Ba(N3)Cl (P21/m) by r²SCAN => density 3.67 g/cm³, energy above competing phases 15 meV/atom, cohesive energy 4.62 eV/atom